formula	space group	method	remark	result
BaLa<sub>4</sub>Ag<sub>5</sub>	P4/mmm, #123	r2SCAN meta-GGA	-	cell volume 288.8 Å³; number of atoms in the cell 10
C<sub>2</sub>H<sub>9</sub>N<sub>4</sub>O<sub>4</sub>Bi	Cc, #9	HSE06+D3	-	cell volume (80 atoms) 769.9 Å³
BiCuO<sub>2</sub>	P6<sub>3</sub>/mmc, #194	PBEsol+U	-	cell volume (Z = 2) 138.3 Å³
NbCrP3	P21/m	r2SCAN+rVV10	-	cell volume (20 atoms) 303.4 Å³
Hf<sub>3</sub>NbN<sub>4</sub>	R-3m, #166	DFT (PBE)	-	cell volume (hexagonal axes, Z = 3) 274.7 Å³
WMoSe<sub>4</sub>	P-6m2, #187	r2SCAN+rVV10	-	cell volume (6 atoms) 124.0 Å³
Cd<sub>2</sub>SeTe	P3m1, #156	DFT (PBE)	-	cell volume 132.3 Å³; number of atoms in the cell 4
cotunnite-type barium difluoride	-	DFT (PBEsol)	doubtful	cell volume (12 atoms) 209.4 Å³
Nb<sub>2</sub>CoCuSn<sub>2</sub>	P3m1, #156	DFT (PBEsol)	-	cell volume 98.53 Å³; number of formula units Z 1
W<sub>2</sub>CoB<sub>2</sub>	Immm, #71	DFT (PBEsol)	-	cell volume 101.0 Å³; number of formula units Z 2
Zn<sub>2</sub>HgSe<sub>3</sub>	P1, #1	PET-OMat-S (machine-learned potential)	-	cell volume 280.3 Å³; number of atoms in the cell 12; volume per atom 23.36 Å³
bismuth oxyselenide	I4/mmm, #139	DFT (PBEsol)	-	cell volume 182.4 Å³; number of formula units Z 2
MnFeB3	Cmcm	MACE-MPA-0 (machine-learned potential)	-	cell volume (20 atoms) 147.3 Å³; volume per atom 7.363 Å³
LiCd<sub>3</sub>	Pm-3m, #221	PET-OMat-S (machine-learned potential)	-	cell volume (Z = 1) 83.25 Å³; volume per atom 20.81 Å³
ScIn<sub>2</sub>Ga<sub>4</sub>AlAs<sub>8</sub>	Pm, #6	DFT-LDA	-	cell volume (16 atoms) 386.9 Å³
Mg4SiGeO8	F-43m	DFT (PBEsol)	-	cell volume (56 atoms) 545.6 Å³